Simulation summary

KCuSe (#187) was studied in r²SCAN, where its cell volume (3 atoms) equals 72.30 Å³.
CsAgO (#139) was studied in HSE, where its cell volume equals 666.5 Å³ and its number of atoms in the cell equals 24.
Within HSE, Sr2YScCu4Zn4 (#12) is found to have a cell volume of 513.7 Å³, a number of atoms in the cell of 24 and a volume per atom of 21.40 Å³.
Within r²SCAN, Ba3Sc2P4 (#58) is found to have a cell volume (18 atoms) of 571.3 Å³ and a volume per atom of 31.74 Å³.
Within GGA-PBE, CdPbSSe (#160) is found to have a cell volume (hexagonal axes) of 300.9 Å³ and a number of formula units Z of 3.
Within r²SCAN, PbSc4Hf2O12 (#2) is found to have a cell volume of 225.2 Å³ and a number of atoms in the cell of 19.
KBeBO3 (#12) was studied in r²SCAN, where its cell volume (24 atoms) equals 288.7 Å³.
silver chromium disulfide (#160) was studied in r²SCAN, where its cell volume (hexagonal axes) equals 219.8 Å³ and its number of formula units Z equals 3.
Within r²SCAN, Ca2Hg (#62) is found to have a cell volume of 374.4 Å³ and a number of formula units Z of 4.
Within GGA-PBEsol, Sc2Hf2Pd9Pt3 (#139) is found to have a cell volume of 493.3 Å³, a number of atoms in the cell of 32 and a volume per atom of 15.42 Å³.
Within r²SCAN, Cu3NiS8 (#148) is found to have a cell volume (hexagonal axes) of 571.3 Å³, a number of atoms in the cell of 36 and a volume per atom of 15.87 Å³.
Y5Si2O12 (C2/m) was studied in SevenNet-0 (machine-learned potential), where its cell volume (Z = 2) equals 476.8 Å³.
Zn3InAlSe6 (#146) was studied in GGA-PBEsol, where its cell volume (hexagonal axes, 33 atoms) equals 797.5 Å³ and its volume per atom equals 24.17 Å³.
TiW3 (#65) was studied in r²SCAN, where its cell volume (8 atoms) equals 127.6 Å³.
Ho8CoGa3 (#186) was studied in GGA-PBE, where its cell volume (Z = 2) equals 593.0 Å³.
Within GGA-PBE, LaGa2 (#191) is found to have a cell volume of 72.78 Å³ and a number of formula units Z of 1.